Computed values

At the r2SCAN+U level, Fe3 Mg1 O12 Sr4 (Im-3m) shows a 450 nm reflectance of 43 %, a 550 nm reflectance of 27 %, a 633 nm reflectance of 21 % and a 650 nm reflectance of 20 %. According to r2SCAN, Ca3 Zn2 (Immm) has a mean Bader charge on calcium atoms of 1.22 e and a mean Bader charge on zinc atoms of -1.83 e. According to HSE06 + SOC, conduction electrons in Ag2 Ge1 Si1 Te4 (Fmm2) has a Seebeck coefficient at 600 K and a carrier concentration of 1e+18 cm⁻³ of -352 μV K⁻¹, a Seebeck coefficient at 600 K and a carrier concentration of 1e+19 cm⁻³ of -224 μV K⁻¹ and a Seebeck coefficient at 600 K and a carrier concentration of 1e+20 cm⁻³ of -97 μV K⁻¹. At the r2SCAN with HSE06 band edges level, a Cu-on-Ga antisite (Cu(Ga)) in Cu1 Ga1 Hg2 S4 (I-4) (growth conditions giving the lowest defect formation energy) (remark: further charges may be stable) shows an energy of defect formation with the Fermi level at the gap centre of 0.58 eV. At the r2SCAN shifted to the HSE06 gap + SOC level, MgGa2Te4 (I-4) shows an ordinary-ray index of refraction at a wavelength of 589 nm of 3.26 and a refractive index along the c axis at 589 nm of 3.32. According to r2SCAN, Ga4 Pd1 Ru2 (I4/mmm) has an ε″ (interband, 3 eV) of 11 and an ε″ (interband, 5 eV) of 7.5. According to r2SCAN+U and HSE06, Cr4 F11 O1 (P1) has a ν of the strongest IR band of 523 cm-1, a highest infrared intensity among the vibrational modes of 1654 km/mol, a total intensity of the IR-active modes of 7081 km/mol and a highest longitudinal-optic (LO) polar mode frequency of 706 cm-1. At the r2SCAN level, As2 La1 Pt2 (I4/mmm) shows a 450 nm reflectance of 46 %, a 550 nm reflectance of 43 %, a 633 nm reflectance of 49 % and a 650 nm reflectance of 51 %. At the r2SCAN level, Sc2IrCuGa4 (Amm2) shows a calculated band gap including spin-orbit coupling of 0.00 eV. According to r2SCAN, Mn1 Ru2 W1 (Fm-3m) has a Fermi-level density of states g(EF) in the presence of SOC of 0.24 per eV per atom and a cohesive energy including spin-orbit coupling of 5.89 eV/atom. At the r2SCAN with HSE06 band edges level, interstitial Pt in Mg2Pt3O8 (C2/m) (remark: further charges may be stable) shows an unpaired-spin count for q = +2 of 0.00, an unpaired-spin count for q = 0 of 0.00 and an unpaired-spin count for q = -1 of 1. According to r2SCAN+rVV10, NaCSO3Cl3·H2O (P21/c) has a compression modulus of 18 GPa.